Simulation summary

Task: estimate the DFT-PBEsol result for Cs4Na2PAs in P-6m2.
Answer: volume of the unit cell 303.1 Å³ and number of formula units Z 1